Calculated properties

Compound & Symmetry & Functional & Mean free path above which phonons carry half of the heat at 300 K (Boltzmann transport, r²SCAN) [nm] & Γ$_{4ph}$/Γ$_{total}$ of heat-carrying phonons at 300 K (r2SCAN, BTE) [%] \\
\hline
Cu3Se2S & Cmcm & r²SCAN & 10.8 & 32.5 \\